Computed values

At the DFT (r2SCAN) level, ScAgAl5 (space group P4/mmm) shows a volume of the unit cell of 124.7 Å³ and a number of formula units Z of 1.
According to r2SCAN+D3(BJ)-ATM, CuIn2PSe2 (space group I-4m2) has a conventional cell volume (Z = 2) of 296.3 Å³.
According to r2SCAN+rVV10, rhombohedral Ba$_{4}$PtTe (space group #166) has a cell volume (hexagonal axes) of 878.2 Å³, a number of atoms in the cell of 18 and a volume per atom of 48.79 Å³.
At the DFT (PBEsol) level, rhombohedral Ga$_{5}$In$_{3}$Sb$_{8}$ (space group #160) shows a volume of the unit cell (hexagonal axes, 48 atoms) of 1480 Å³ and a volume per atom of 30.83 Å³.
According to PET-OMAD-S (machine-learned potential), LiAs (space group P4/mmm) has a unit cell volume (Z = 1) of 31.37 Å³.
At the DFT (PBEsol) level, Gd2CoTiO6 (space group Fm-3m) shows a unit cell volume (Z = 4) of 431.9 Å³.
According to r2SCAN+rVV10, triclinic Bi$_{2}$In$_{2}$Sn (space group #2) has a conventional cell volume (10 atoms) of 297.5 Å³.
At the DFT (r2SCAN) level, orthorhombic InO$_{5}$RuSr (space group #70) shows a conventional cell volume (Z = 16) of 1664 Å³.
At the DFT (r2SCAN) level, ScAlSi (space group Cmcm) shows a cell volume V of 206.2 Å³ and a number of atoms in the cell of 12.
According to SevenNet-l3i5 (machine-learned potential), HfTi2NbSi8 (space group Amm2) has a volume of the unit cell (Z = 2) of 361.1 Å³.
According to HSE06+D3, Ge2S3H2 (space group R-3) has a unit cell volume (hexagonal axes) of 1828 Å³ and a number of atoms in the cell of 84.
According to DFT (r2SCAN), monoclinic Cu$_{3}$F$_{9}$Rh (space group #9) has a volume of the conventional unit cell (52 atoms) of 653.1 Å³ and a volume per atom of 12.56 Å³.